Calculated properties

1. Sn replacing Al or In at the interface of In0.5Al0.5As grown on InP(001), 1.43 x 10^14 cm^-2: HSE06 E(In site, bulk InP) − E(main interface site) 0.14 eV, site energy w.r.t. the main interface site (substituting for In, 1st InP atomic layer) 0.09 eV, site energy when replacing indium in the second atomic layer of In0.5Al0.5As, with the main interface site taken as zero 0.00 eV, E(In site, bulk In0.5Al0.5As) − E(main interface site) 0.02 eV
2. 4H-SiC(0001) covered by SiO2, with copper in an interstitial site at the interface, 1.74 x 10^14 cm^-2: r2SCAN (remark: energies inside the oxide are probably several eV too high; an idealized interface; this method failed its lab check) relative energy of the interstitial in the interior of 4H-SiC (main interface site = 0) 3.21 eV, E_rel of the interface interstitial vs. the main interface site 0.00 eV, E(interstitial in SiO2 bulk) − E(main interface site) 0.44 eV
3. Se in place of Si at the interface of PtSi(001) on Si(001), 0.84×10¹⁴ per cm²: r2SCAN (remark: an idealized interface; this method failed its lab check) E(Si site, bulk PtSi) − E(main interface site) 2.55 eV
4. Ga-for-Si substitution at the graded interface of SiO2 with (001)-oriented Si, 1.69 x 10^14 cm^-2: HSE06 (remark: energies inside the insulator are largely the cost of charging the slab; an idealized interface; this method failed its lab check) relative energy E_rel on an interior Si lattice site (main interface site taken as zero) 0.13 eV, E(Si site, 3rd atomic layer of Si) − E(main interface site) 0.00 eV